DFT results

r²SCAN+D3(BJ) predicts that HfP2O6ClF (P3m1) has a calculated band gap of 5.57 eV.

HSE06 gives trigonal AlFeH$_6$Na (P312, #149) (-0.75% biaxial strain in the (0001) plane) a calculated band gap of 3.55 eV.

LDA gives SnSi3 (Pmmn) (-2.25% biaxial strain in the (010) plane, other dimensions held) (remark: doubtful: the gap is so narrow that the bands may be crossed or inverted) a calculated band gap of 0.03 eV.

r²SCANh gives orthorhombic MgO$_2$Rb$_2$ (Ibam, #72) a calculated band gap of 3.98 eV.

r2SCAN gives Sc2NiAl (Pmm2) a calculated band gap of 0.00 eV.

HSE03 predicts that InGaAl2N4 (I-42m) (+2.4% biaxial strain in the (001) plane) has a calculated band gap of 2.84 eV.

When FeP4 (monoclinic, P21/c) is measured, the band gap is 0.32 eV (300 K, thermal gap, twice the resistivity activation energy, resistivity vs temperature). HSE06 predicts that FeP4 (P21/c) has a calculated band gap of 1.40 eV.

LDA predicts that tetragonal AgRuTiY (P4mm, #99) (on the lattice of YScRuAg) has a calculated band gap of 0.00 eV.